Computed values

When ScMn2B2 in #139 is calculated with DFT (r2SCAN), the bulk elastic modulus is 144 GPa.

When MgZnSe2 in #122 is calculated with PET-OMAD-S (machine-learned potential), the lowest zone-centre optic mode frequency (negative when imaginary) is 67.33 cm^-1, the orientation-averaged phonon thermal conductivity at 300 K is 10.22 W/m-K, the 300 K lattice thermal conductivity (LTC) transverse to the c axis is 10.31 W/m-K, the lattice thermal conductivity parallel to c (300 K) is 10.05 W/m-K and the directionally averaged lattice thermal conductivity at 300 K without isotope scattering is 10.57 W/m-K.